Calculated properties

According to HSE06, Rb2UCl6 in C2/m, no. 12 has a calculated E_gap of 3.22 eV.
According to r2SCAN+rVV10, demicheleite-(I) (BiSI) (at T = 300 K) has a frequency at which the normalised accumulated lattice thermal conductivity reaches 50% of 34 cm-1 and a frequency at which the normalised accumulated lattice thermal conductivity reaches 90% of 100 cm-1.
At the r2SCAN level, La2Co2Si2C in C2/m shows a DOS-weighted average of E − E_F over occupied Si 3p states of -2.90 eV, a C 2p electron count per atom (filled states) of 3.1 and a DOS-weighted average of E − E_F over occupied C 2p states of -3.90 eV.
At the r2SCAN+D3(BJ) level, C18H10F2N2Se4 in P-1, no. 2 shows a calculated density of 2.479 g/cm3, a mean nearest-neighbour distance of 1.261 Å, an a of 4.355 Å, a cell parameter along the b axis of 7.536 Å, a c-axis lattice parameter of 12.91 Å and an average first-shell bond length around the Se site of 1.900 Å.
According to r2SCAN, Zr2Ta2GaB6 in R-3m, no. 166 has a V/N of 11.3 Å3/atom.
According to r2SCAN, Nb6Mn5Ru in Immm has a L* of 84, an a* value of -1, a b* (CIELAB color) of 2 and a C* value in CIELAB color space of 2.
According to r2SCAN+rVV10, Ba6N3ClF2 in P-3m1, no. 164 has an electron effective mass of 0.65 m₀.
According to r2SCAN, MgHf3Co4 in R-3m, no. 166 has a V_zz at the Mg nucleus of 0.27 ×10²¹ V/m², a quadrupole asymmetry parameter for magnesium of 0.00, a magnitude of the Mg quadrupole coupling constant of 1.30 MHz and a maximum magnesium nuclear quadrupole resonance (NQR) frequency of 0.390 MHz.
Experimentally, Cr on SiO2 (amorphous) has a Schottky barrier for electrons of 3.28 eV (film, SiO2 electron affinity taken as 0.9 eV, C-V). At the r2SCAN+rVV10 with HSE06 band edges level, chromium(110) on a silica(001) (α-cristobalite type) substrate shows an n-type barrier height of 3.08 eV.
At the r2SCAN level, the (021) ZrRh surface in Cmcm, no. 63 (terminated by ZrRh over Zr) shows a mean in-plane tensile surface stress of 1.0 N/m.
At the r2SCAN level, Ca2CuZn2P3 in P6_3/mmc, no. 194 shows a phonon frequency ω of the mode with the highest Raman intensity of 77 cm-1, a percent area of the most intense Raman band of 34, an absolute Raman scattering efficiency of the strongest line of 1200 ×10⁻⁹ per cm per sr, a sum of the scattering efficiencies of all Raman lines of 3500 ×10⁻⁹ per cm per sr and an average electronic dielectric constant of 10.30.
At the r2SCAN level, CrB-type YbSi in Cmcm, no. 63 shows an elastic tensor component C44 of 41.9 GPa, an elastic tensor component C55 of 76.3 GPa and an elastic tensor component C66 of 42.8 GPa.
According to r2SCAN+rVV10, PbPaCl6 in C2/m, no. 12 has a V_zz at the Pb nucleus of -9.15 ×10²¹ V/m² and a quadrupole asymmetry parameter for lead of 0.08.
According to r2SCAN and r2SCAN+rVV10, MgZnSnSe4 in I-4, no. 82 has an ε_inf of 6.24, an ionic permittivity of 2.94, a refractive index of 2.50, an optical birefringence of 0.096, an optical reflectivity at photon energies below E_g of 0.183 and an electronic polarizability α_e of 28.0 Å³ per formula unit.
At the r2SCAN-L level, Ta2Re4Mo in C2/m, no. 12 shows a calculated E_gap of 0.00 eV.
At the r2SCAN level, LaMgPd2P2 in P-3m1, no. 164 shows an electron-phonon interaction constant λ_el-ph of 0.69, a proportion of the total e-ph coupling strength λ carried by the three lowest-lying branches of 58 %, a T_c of 2.1 K, an anisotropic superconducting transition temperature of 2.8 K, a McMillan superconducting critical temperature of 2.5 K and a critical temperature T_c estimated with the Allen–Dynes equation of 2.6 K.
At the r2SCAN level, zavaritskite (BiOF) in P4/nmm, no. 129 shows a Bi 6s electron count per atom (filled states) of 1.8, a centre of gravity of the occupied Bi 6s states with respect to the top of the valence band of -7.80 eV, a Bi 6p electron count per atom (filled states) of 1.2, a centre of gravity of the occupied Bi 6p states with respect to the top of the valence band of -3.38 eV, an O 2p electron count per atom (filled states) of 5.0 and a centre of gravity of the occupied O 2p states with respect to the top of the valence band of -2.45 eV.
According to r2SCAN, amorphous Si0.48N0.52 (density 2.627 g/cm³) (remark: a learned potential made the glass) has a static dielectric constant ε_0 of 9.714.
According to r2SCAN+rVV10, Ba2AgAl in R3m has a calculated E_gap of 0.00 eV.
According to r2SCAN, Fe4Ni2AlGa in P-4m2, no. 115 has an a of 4.037 Å, a c-axis lattice parameter of 5.722 Å, a calculated density of 7.791 g/cm3 and a mean nearest-neighbour distance of 2.471 Å.
At the HSE06 level, Fr3ZnF6 in Fm-3m shows a magnitude of the largest Zn magnetic moment within atomic spheres of 0.27 Bohr magnetons and a magnitude of the largest F magnetic moment within atomic spheres of 0.18 Bohr magnetons.
According to r2SCAN+rVV10, amorphous Si0.61Li0.25B0.14O1.555 (remark: a learned potential made the glass) has a harmonic vibrational heat capacity per unit mass at 500 K of 1.10 J/(g K) and a harmonic vibrational heat capacity per unit mass at 600 K of 1.18 J/(g K).
At the r2SCAN level, the (001) surface of AgAuF4 in I4/mcm (ending in half a plane of Au over 2 F) shows an outward relaxation of surface Au atoms relative to the slab center of -1.06 Å.
According to r2SCAN, MnFeB in Cmcm has a hyperbolic bandwidth of 0.00 eV and an avg. Im ε_inter for λ from 800 to 2500 nm of 40.